DFT results

Task: estimate the r2SCAN on a learned potential's paths result for boron interstitial migration in tetragonal NdCo2B2 [I4/mmm] (path: the easiest that leads in all three directions).
Answer: migration energy for three-dimensional diffusion 2.02 eV